DFT results

| Compound | Space group | System | Theory | Remark | Result |
|---|---|---|---|---|---|
| Mg1 Rh2 Si2 | I4/mmm | - | DFT-r2SCAN | - | reflectivity at 450 nm 50 %; reflectivity at 550 nm 56 %; reflectivity at 633 nm 54 %; reflectivity at 650 nm 53 % |
| Ru2 Zn1 Zr3 | P4/mmm | - | DFT-r2SCAN | - | free-carrier plasma frequency 2.89 eV; root-mean-square Fermi velocity 5.06 ×10⁵ m/s; ρ0 × λ 33.2 ×10⁻¹⁶ Ω m²; ωp,min 2.45 eV; maximum plasma frequency 3.08 eV; ρλ along the most favorable axis 31.5 ×10⁻¹⁶ Ω m² |
| Ag2 Br4 Fe1 | I4̄2m | - | r2SCAN+U+rVV10 | - | effective mass of electrons 0.55 m_0 |
| tetragonal dibarium magnesium disilicate | - | nitrogen substituting for oxygen, 2c position, (x, y, z) = (0, 0.5, 0.86) | r2SCAN with HSE06 band edges | - | zero-phonon line for electron capture in charge state 0 3.64 eV; dFC (electron capture, initial charge state 0) 1.10 eV; mean phonon energy ħω for electron capture at q = 0 81 meV; lower bound on the Huang–Rhys factor S for electron capture in charge state 0 13.6; classical CC-diagram barrier to nonradiative electron trapping by a defect of charge 0 1.46 eV; emission maximum assuming radiative electron capture by a center of charge 0 2.54 eV |
| Cd1 P1 Sb1 Sn1 | Cc | T = 300 K | r2SCAN+rVV10 | - | ω at 50% κph accumulation 27 1/cm; ω at 90% κph accumulation 70 1/cm |
| Al1 In1 S2 | C2/m | - | DFT-HSE06 | - | calculated minimum direct band gap 2.16 eV; calculated Eg (with SOC) 2.04 eV |
| KLi2As | R-3m | - | PET-OMAD-S+D3(BJ) (machine-learned potential) | - | lowest optical-branch frequency at the BZ center (negative for an imaginary mode) 88.86 1/cm; average lattice thermal conductivity at 300 K 3.404 W m⁻¹ K⁻¹; in-plane (⊥ c) lattice thermal conductivity at 300 K 4.438 W m⁻¹ K⁻¹; κph ∥ c at 300 K 1.335 W m⁻¹ K⁻¹; mean phonon thermal conductivity κph at 300 K, excluding phonon-isotope scattering 3.462 W m⁻¹ K⁻¹ |
| Ga4 In1 Sb5 | Imm2 | - | DFT-r2SCAN | - | mean atomic volume 30.0 Å³ per atom |
| C₅H₇O₂Tl (thallium(I) acetylacetonate) | Iba2 | - | DFT-HSE06 | - | calculated minimum direct band gap 4.01 eV; calculated Eg (with SOC) 3.89 eV; calculated minimum direct band gap with spin-orbit coupling 3.98 eV |
| Co2 Ni1 Pt1 | I4/mmm | - | DFT-HSE06 | - | calculated E_gap 0.00 eV |
| Ag1 B2 Cu1 F8 | P3̄m1 | - | DFT-r2SCAN | - | mean atomic volume 13.2 Å³ per atom |
| Ag1 Al1 Cd2 S4 | I4̄2m | nitrogen substituting for sulfur, under the most favorable growth conditions for the defect | r2SCAN with HSE06 band edges | - | ΔHf (EF = E_VBM + Eg/2) 3.10 eV |
| Ba2 Li2 S5 Zr1 | C2/m | ε_biax = +1% in the (001) plane, all other strains zero | DFT-PBEsol | - | lowest optical-branch frequency at the BZ center (negative for an imaginary mode) 23.87 1/cm |
| C2/m Nb₆C₅(110) on top of Fm3̄m SrF₂(111) | - | - | r2SCAN+rVV10 with HSE06 band edges | this method failed a lab check: a barrier's change between two metals on one substrate | n-type Schottky barrier height 2.13 eV; p-type Schottky barrier height 6.94 eV |
| Cd1 F1 Na2 O4 P1 | Pnma | - | DFT-r2SCAN | - | 44 component of the elastic stiffness tensor in Voigt notation 41.1 GPa; 55 component of the elastic stiffness tensor in Voigt notation 38.8 GPa; 66 component of the elastic stiffness tensor in Voigt notation 37.3 GPa |
| CuAu-ordered InGaSb₂ | - | iron substituting for indium | r2SCAN+rVV10, against HSE06's band edges | - | EA − EV 0.22 eV; ionisation energy of the defect's deepest level with respect to the closer band edge 0.18 eV |
| double perovskite Y₂CoMnO₆ | - | neutral cobalt monovacancy, Co-rich chemical potentials | r2SCAN+U | - | E_f 3.44 eV |
| LaGdO₃ (lanthanum gadolinium oxide) | Pnma | - | an estimate of Ce³⁺'s light (r2SCAN+U ΔSCF and a learned potential's force constants) | - | predicted Stokes shift ΔS of the Ce³⁺ activator 0.47 eV; estimated PL linewidth of each Ce(III) doublet component at T = 300 K 272 meV |
| phosphorus occupying Ge or Si lattice sites at the interface of Si₀.₅Ge₀.₅ on (111)-oriented silicon | - | 1.95 × 10¹⁴ atoms per square centimeter | DFT-HSE06 | the alloy is an ordered stand-in | interface segregation energy E_seg with respect to bulk Si 0.00 eV; E_seg (relative to bulk Si₀.₅Ge₀.₅) -0.11 eV; partitioning energy (bulk Si₀.₅Ge₀.₅ minus bulk Si) 0.11 eV |
| Ag₂S (silver(I) sulfide) | P4/nmm | - | r2SCAN+rVV10 | - | principal EFG component Vzz at the Ag site -15.8 ×10²¹ V/m²; (Vxx − Vyy)/Vzz at the Ag site 0.10; principal EFG component Vzz at the S site -1.32 ×10²¹ V/m²; (Vxx − Vyy)/Vzz at the S site 0.00; S NQCC (absolute value) 2.21 MHz; highest nuclear quadrupole resonance frequency of sulfur 1.10 MHz |
| Ga1 Ru4 Zr5 | P4/mmm | - | DFT-r2SCAN | - | ⟨V_Bader⟩(Zr) 13.7 Å³; ⟨V_Bader⟩(Ru) 21.6 Å³; ⟨V_Bader⟩(Ga) 21.1 Å³ |
| Sc2 Se1 Te1 | P6₃/mmc | - | DFT-r2SCAN | - | imaginary dielectric function ε2 (interband only) at 3 eV 3.8; imaginary dielectric function ε2 (interband only) at 5 eV 7.1 |
| C₁₅H₁₇ClN₂ | P1̄ | - | r2SCAN+rVV10 | - | electron effective mass for density of states calculations 11 m_0; effective DOS Nc (T = 300 K) 9.4e+20 cm^-3; ΔE to next CB 0.02 eV; hole effective mass mp* 9.5 m_0; hole density-of-states effective mass 7.9 m_0; hole effective density of states (Nv) at 300 K 5.6e+20 cm^-3 |
| Ca1 Pd9 Zr2 | P4/mmm | - | DFT-r2SCAN | - | electronic density of states at the Fermi level N(EF) 0.26 per eV per atom |